Simulation summary

TaMo3 (P4/mmm) by MACE-MPA-0 (machine-learned potential) -> unit cell volume (Z = 1) 65.20 Å³
CaSnN2 (I-42d) by r2SCAN -> unit cell volume 253.4 Å³, number of atoms in the cell 16, volume per atom 15.84 Å³
Na2HgO2 (#139) by r2SCAN -> unit cell volume 152.4 Å³, number of atoms in the cell 10, volume per atom 15.24 Å³
Ni2TiSn (#225) by r2SCAN -> unit cell volume 223.2 Å³, number of atoms in the cell 16
Cs3SnSb3 (Cm) by PBEsol -> unit cell volume 603.7 Å³, number of formula units Z 2
Tm3CuSi3 (#12) by r2SCAN -> unit cell volume 532.6 Å³, number of formula units Z 4, volume per atom 19.02 Å³
SbAsO4 (P21/m) by r²SCAN+rVV10 -> unit cell volume 175.2 Å³, number of formula units Z 2
TaVN2 (Pmm2) by r2SCAN -> unit cell volume (Z = 1) 38.87 Å³, volume per atom 9.718 Å³